First-principles data

| crystal | space group | case | functional | result |
|---|---|---|---|---|
| Co3PdN | Pm-3m | - | r2SCAN | E_f -0.02 eV per atom |
| Na₃K₂SiP₃(001) | Pnma, No. 62 | top layer Na, then P | r²SCAN+rVV10 | surface formation energy 0.48 J m⁻² |
| AuScGeO5 | P212121 | - | r2SCAN | crystal density 7.14 g/cm³; formation energy with respect to competing phases 11 meV per atom; E_coh per atom 5.13 eV per atom |
| AlYSc₂N₄ | P4mm, No. 99 | - | HISS | calculated minimum direct energy gap 1.599 eV; harmonic average of the effective mass of holes over crystal directions 0.443 m₀ |
| Cs2Pd3(P2O7)2 | Cmc21 | - | r2SCAN | number of electrons in occupied 5p states per Cs atom 6.0; Cs 5p-band center vs. VBM (occupied states) -6.95 eV; number of electrons in occupied 4d states per Pd atom 8.6; Pd 4d-band center vs. VBM (occupied states) -1.38 eV; number of electrons in occupied 3p states per P atom 1.1; P 3p-band center vs. VBM (occupied states) -6.44 eV |
| MnY₃Li₃S₈ | R3̄m, No. 166 | - | r2SCAN | electron effective mass in the ab plane 0.86 m₀; electron mass parallel to the c-axis 1.1 m₀ |
| Mn₃YO₅ | P6₃/mmc, No. 194 | - | r2SCAN | calculated E_gap 0.51 eV |
| Ca5Ag2Au2 | Cmce | - | r2SCAN | N_3d(E_F) of Ca in states/(eV·Ca atom) 0.46; N_4d(E_F) of Ag in states/(eV·Ag atom) 0.019; N_5d(E_F) of Au in states/(eV·Au atom) 0.037 |